Calculated properties

## LaMgGa2Al (I-4m2)
r2SCAN meta-GGA results
energy above hull: 0.0 meV/atom
cohesive energy: 3.54 eV/atom
states at Fermi level: 0.47 per eV per atom
unenhanced Sommerfeld coefficient: 5.55 mJ/(mol K²)
density: 5.12 g/cm³

## monoclinic Zr2PtGa2 (C2/m, #12)
r2SCAN meta-GGA results
energy above hull: 62 meV/atom
cohesive energy: 5.42 eV/atom
states at Fermi level: 0.77 per eV per atom
unenhanced Sommerfeld coefficient: 9.05 mJ/(mol K²)
density: 9.37 g/cm³
formation energy with spin-orbit coupling: -0.875 eV/atom

## LaCu5In7 (Imm2)
r2SCAN meta-GGA results
energy above hull: 55 meV/atom
cohesive energy: 3.26 eV/atom
states at Fermi level: 0.29 per eV per atom
unenhanced Sommerfeld coefficient: 8.8 mJ/(mol K²)
density: 8.41 g/cm³

## orthorhombic Y2SiAs (Cmcm, #63)
r2SCAN meta-GGA results
energy above hull: 38 meV/atom
cohesive energy: 5.27 eV/atom
states at Fermi level: 0.28 per eV per atom
unenhanced Sommerfeld coefficient: 2.68 mJ/(mol K²)
density: 4.98 g/cm³